| compound | symmetry | system | theory | remark | result |
|---|---|---|---|---|---|
| Pnma MoO3(100) on Pca21 Bi2MoO6(100) | - | - | r2SCAN+rVV10 | - | work per unit area to separate the interface into two free surfaces 0.22 J m⁻²; minimum distance across the interface d$_{min}$ 2.65 Å; dipole-induced potential shift at the interface 0.46 eV |
| AgAuBa$_{2}$ | Pmc2$_{1}$, No. 26 | - | r²SCAN | - | bulk elastic modulus 29 GPa |
| SrScZrN3 | Imm2 | - | r²SCAN | - | calculated smallest valence-to-conduction band separation at the same k-point 1.94 eV |
| BaCa2MgPd | P4/mmm | - | r²SCAN | - | V$_{zz}$ at the Pd nucleus -11.0 ×10²¹ V/m²; EFG asymmetry parameter η at the Pd site 0.00; Pd quadrupolar coupling constant C$_{Q}$ (absolute value) 175 MHz; highest Pd NQR frequency 52.5 MHz |
| AgCa$_{2}$Cu$_{2}$Pd$_{5}$ | P4/mbm, No. 127 | - | r²SCAN | - | distance between the nearest palladium and copper atoms 2.51 Å; distance between the nearest calcium and copper atoms 2.68 Å; distance between the nearest palladium and silver atoms 2.82 Å |
| In2TeSe2 | C2/m | - | r2SCAN+rVV10 | - | ΔE$_{hull}$ 43 meV/atom; cohesive energy (E$_{coh}$) 3.19 eV/atom; crystallographic density D$_{x}$ 5.86 g/cm3; E$_{form}$ (SOC) -0.545 eV/atom |
| Br$_{2}$CdCs$_{2}$F$_{2}$ | I4/mmm, No. 139 | - | r2SCAN+rVV10 | - | m$_{e}$* in the ab plane 0.60 m_e; electron effective mass along c 0.30 m_e |
| RhSr$_{2}$Zn$_{3}$ | Pmm2, No. 25 | - | r²SCAN | - | mean atomic volume 24.1 Å³ per atom |
| LaScIn6 | P4/mmm | - | r²SCAN | - | V$_{zz}$ at the La nucleus 3.66 ×10²¹ V/m²; EFG asymmetry parameter η at the La site 0.00; La quadrupolar coupling constant C$_{Q}$ (absolute value) 18.2 MHz; highest La NQR frequency 3.90 MHz; V$_{zz}$ at the Sc nucleus -1.14 ×10²¹ V/m²; EFG asymmetry parameter η at the Sc site 0.00 |
| KTlMgBr4 | P21/m | - | r2SCAN shifted to the HSE06 gap + spin-orbit coupling | - | n (E ∥ b, λ = 589 nm) 1.87; index of refraction at 589 nm approximately perpendicular to the bc-plane 1.88; refractive index at 7° from [001] at a wavelength of 589 nm 1.91 |
| C$_{16}$H$_{13}$Cl$_{3}$N$_{2}$O$_{3}$S | P$\bar{1}$, No. 2 | - | r2SCAN+rVV10 | - | ΔE$_{hull}$ 282 meV/atom; cohesive energy (E$_{coh}$) 4.92 eV/atom; crystallographic density D$_{x}$ 1.68 g/cm3 |
| BaClN$_{3}$ | P2$_{1}$/m, No. 11 | Ar$_{i}$ (q = 0) center, 30-atom supercell, elemental reference states | SevenNet-0 (machine-learned potential) | - | E$_{form}$ 0.74 eV |
| La2Y2PtCu3 | Pmm2 | - | r2SCAN+rVV10 | - | mean atomic volume 23.1 Å³ per atom |
| Ca$_{3}$SnO(110)/Ge(110) stack | - | - | r2SCAN+rVV10 | - | work per unit area to separate the interface into two free surfaces 1.59 J m⁻²; minimum distance across the interface d$_{min}$ 2.86 Å; dipole-induced potential shift at the interface -2.18 eV |
| GaMg$_{14}$Sb | Amm2, No. 38 | - | r²SCAN | - | avg. Bader charge (Ga) -1.79 e; avg. Bader charge (Sb) -2.36 e |
| OTi$_{6}$ | P$\bar{3}$1m, No. 162 | (11$\bar{2}$0) in-plane biaxial strain of +2% | SevenNet-l3i5 (machine-learned potential) | without LO-TO splitting | top zone-centre optical mode 427 cm-1 |